ordered Ge₀.₇₅Si₀.₂₅O₂ in P3₂21, no. 154
functional: r2SCAN
conventional cell volume: 479.5 Å³
number of atoms in the cell: 36

body-centered cubic Ag₃PO₄
functional: r2SCAN
conventional cell volume (16 atoms): 218.1 Å³
volume per atom: 13.63 Å³

Cu₂AcLiSb₂ in P-3m1, no. 164
functional: r2SCAN
conventional cell volume (Z = 1): 132.2 Å³

TeS₂ in P-3m1, no. 164
functional: optB86b-vdW
conventional cell volume: 72.99 Å³
number of formula units Z: 1
volume per atom: 24.33 Å³